Computed values

Task: estimate the r2SCAN+rVV10 result for C₂₆H₁₀N₄Se₄ in P1̄ (fixed C₂₆H₁₀N₄S₄ cell) (remark: doubtful).
Answer: orientationally averaged effective hole mass (harmonic average) 1.501 m_e

Task: estimate the DFT-PBEsol result for NaLaCoWO6 in P21/m.
Answer: D(E) averaged from about 0.4 eV below to about 0.4 eV above EF 0.334 states/eV per atom, spin polarization P close to the Fermi level -90.89 % and largest single-site spin moment (m_max) 2.516 μ_B

Q: What does r2SCAN+rVV10 with HSE06 band edges give for SrTe (100) on top of SiGe (110)?
A: The hole barrier from SrTe into SiGe is -0.87 eV and the electron barrier from SiGe into SrTe is 0.32 eV.

Task: estimate the DFT-r2SCAN result for Pd₈Bi₂Se in Immm.
Answer: L* value 78, CIELAB red-green coordinate a* 2, b* coordinate in CIELAB colour space 8 and CIELAB chroma C* 8

Q: What does DFT-r2SCAN give for Ru₂MoGa in Fm3̄m?
A: The N_4d(EF) of Ru in states/(eV·Ru atom) is 0.39, the N_4d(EF) of Mo in states/(eV·Mo atom) is 1.30, the N_4s(EF) of Ga in states/(eV·Ga atom) is 0.040 and the N_4p(EF) of Ga in states/(eV·Ga atom) is 0.028.

Q: What does DFT-r2SCAN give for Ca2Ga2Ge in C2/m?
A: The Drude plasma energy ħΩ_p is 2.05 eV, the square root of the mean-square Fermi velocity is 3.73 ×10⁵ m/s, the ρ0 × λ is 46.9 ×10⁻¹⁶ Ω m², the minimum unscreened plasma frequency is 1.53 eV, the maximum Drude plasma frequency is 2.54 eV and the resistivity × MFP along the best axis is 32.5 ×10⁻¹⁶ Ω m².

Q: What does r2SCAN+rVV10 give for Ba₂YMnS₅ in Cmc2₁?
A: The me*[001] is 2.1 m_e, the effective mass of electrons along the crystallographic a axis is 2.7 m_e and the effective electron mass in the b direction is 5.9 m_e.

Task: estimate the DFT-r2SCAN result for FeP₄ in C2/c.
Answer: average partial charge on iron by Bader partitioning 0.39 e and average partial charge on phosphorus by Bader partitioning -0.10 e

Q: What does DFT-r2SCAN give for Hf₂NbFe in P4/mmm?
A: The Curie temperature is 332 K, the TMF is 454 K and the Weiss constant θ is 454 K.

Q: What does DFT-r2SCAN give for Y₆Ir₅Zn in Immm?
A: The ρ × λ (worst axis) is 19.1 ×10⁻¹⁶ Ω m².

Task: estimate the DFT-r2SCAN result for Y₂ScCuAl₃Ge₂ in Amm2.
Answer: interband ε2 at 3 eV 15 and interband ε2 at 5 eV 8.5

Q: What does r2SCAN+rVV10 with HSE06 band edges give for the point defect N_Se in SrLaAsSe in R3m (at the allowed chemical potentials that minimize its formation energy)?
A: The energy of formation for net charge 0 with the electron chemical potential at the VBM is 1.72 eV and the energy of formation for net charge -1 with the electron chemical potential at the VBM is 1.76 eV.